Simulation summary

1. ScZrSnC in P-3m1: r2SCAN unit cell volume 145.4 Å³, number of atoms in the cell 8
2. V<sub>2</sub>MoPd in P4/mmm: PBEsol unit cell volume (Z = 1) 56.04 Å³, volume per atom 14.01 Å³
3. Zn<sub>2</sub>TeSe in I-42d: r²SCAN+rVV10 cell volume V 402.2 Å³, number of formula units Z 4
4. hexagonal Ta<sub>2</sub>N in P-31m: CHGNet 0.3.0 (machine-learned potential) conventional cell volume 121.1 Å³, number of atoms in the cell 9
5. Tl<sub>2</sub>Te<sub>3</sub> in C2/c: r²SCAN+rVV10 volume of the conventional unit cell (Z = 4) 667.2 Å³, volume per atom 33.36 Å³
6. In<sub>5</sub>Ga<sub>3</sub>As<sub>8</sub> in Pm: r2SCAN unit cell volume 420.9 Å³, number of formula units Z 1
7. BaGa<sub>2</sub>In<sub>2</sub>O<sub>7</sub> in R32: SevenNet-l3i5 (machine-learned potential) cell volume V (hexagonal axes) 749.8 Å³, number of formula units Z 3
8. UON in Pnma: r2SCAN volume of the conventional unit cell 153.5 Å³, number of formula units Z 4, volume per atom 12.79 Å³
9. BaCaAc<sub>2</sub>Te<sub>4</sub> in R-3m: r²SCAN+rVV10 volume of the conventional unit cell (hexagonal axes) 887.5 Å³, number of atoms in the cell 24
10. YAu<sub>2</sub>Si<sub>2</sub> in I4/mmm: r2SCAN volume of the conventional unit cell 183.7 Å³, number of formula units Z 2
11. Li4Zn4PN3 in P-43m: WC unit cell volume 132.5 Å³, number of formula units Z 1, volume per atom 11.04 Å³
12. LuCoGa<sub>5</sub> in P4/mmm: MACE-MPA-0 (machine-learned potential) cell volume V (Z = 1) 118.4 Å³